Simulation summary

We ran r2SCAN meta-GGA on ordered BeGe₀.₅Si₀.₅N₂ in Pmn2₁, orthorhombic and found that its volume of the conventional unit cell is 139.7 Å³ and its number of atoms in the cell is 16.
We ran r2SCAN meta-GGA on VRh₆Ir₂ in C2/m, monoclinic and found that its volume of the conventional unit cell (18 atoms) is 247.5 Å³.
We ran HSE06 hybrid DFT on Nb₃As₂Se₅ in I4mm, tetragonal and found that its volume of the conventional unit cell (40 atoms) is 750.0 Å³.
We ran r2SCAN meta-GGA on FePt₂Cu in I4/mmm, tetragonal and found that its volume of the conventional unit cell (Z = 2) is 109.5 Å³.
When In₄NSbPAs in Cm, monoclinic is calculated with HISS+SOC, the volume of the conventional unit cell (16 atoms) is 395.0 Å³.
We ran DFT-LDA on CsNa₂As in R3̄m, rhombohedral and found that its volume of the conventional unit cell (hexagonal axes) is 366.0 Å³ and its number of atoms in the cell is 12.
We ran DFT (PBE) on Cs5LiS6 in Amm2 and found that its volume of the conventional unit cell (24 atoms) is 980.8 Å³.
When YFeScCrN₄ in C2/m, monoclinic is calculated with r2SCAN meta-GGA, the volume of the conventional unit cell is 346.2 Å³, the number of atoms in the cell is 32 and the volume per atom is 10.82 Å³.
When Ag in Fm3̄m, cubic is calculated with DFT (PBE), the volume of the conventional unit cell is 71.21 Å³, the number of atoms in the cell is 4 and the volume per atom is 17.80 Å³.
We ran DFT-LDA on TiWAl₄ in Amm2, orthorhombic and found that its volume of the conventional unit cell (12 atoms) is 177.4 Å³.
We ran r2SCAN meta-GGA on CaNiSn in Pnma, orthorhombic and found that its volume of the conventional unit cell (Z = 4) is 249.6 Å³.
When CdAl in R-3m is calculated with DFT (PBEsol), the volume of the conventional unit cell (hexagonal axes) is 113.9 Å³ and the number of atoms in the cell is 6.
We ran DFT (PBEsol) on Be₃ZnSe₄ in P3m1, trigonal and found that its volume of the conventional unit cell is 146.2 Å³ and its number of formula units Z is 1.
We ran HSE06 hybrid DFT on InGa₄AlP₆ in Pmm2, orthorhombic and found that its volume of the conventional unit cell (Z = 1) is 254.3 Å³ and its volume per atom is 21.19 Å³.
We ran DFT (PBEsol) on Fe₃Co₃Si₂ in R3m, rhombohedral and found that its volume of the conventional unit cell (hexagonal axes, Z = 3) is 258.4 Å³.
We ran DFT-LDA on Ir₂TiGa in Fm3̄m, cubic and found that its volume of the conventional unit cell is 224.1 Å³, its number of atoms in the cell is 16 and its volume per atom is 14.01 Å³.